DFT results

[r²SCAN+U] Ag2CuZnF6 in P21/c: unit cell volume (20 atoms) = 248.2 Å³
[r²SCAN] cubic perovskite YAlO3: cell volume V (5 atoms) = 49.90 Å³, volume per atom = 9.979 Å³
[r²SCAN] Er5Pd2Te in I4/mcm: cell volume V (32 atoms) = 789.1 Å³
[r²SCAN] RhSn2 in Fm-3m: volume of the conventional unit cell = 255.6 Å³, number of formula units Z = 4
[r²SCAN] Pt3Al in P-6m2: volume of the unit cell (Z = 1) = 59.93 Å³
[LDA] KAgO2 in Cmcm: volume of the conventional unit cell (Z = 4) = 274.9 Å³
[LDA] RbTlS in R3m: volume of the unit cell (hexagonal axes) = 283.4 Å³, number of atoms in the cell = 9, volume per atom = 31.49 Å³
[r²SCAN+rVV10] RbHgCl3 in Pnma: conventional cell volume = 638.4 Å³, number of atoms in the cell = 20, volume per atom = 31.92 Å³